Calculated properties

| formula | space group | method | site-resolved magnetic moment (Cr) [μB] | site-resolved magnetic moment (Rh) [μB] |
|---|---|---|---|---|
| CrRhO4 | Cmmm | r2SCAN+U | 1.94 | -0.46 |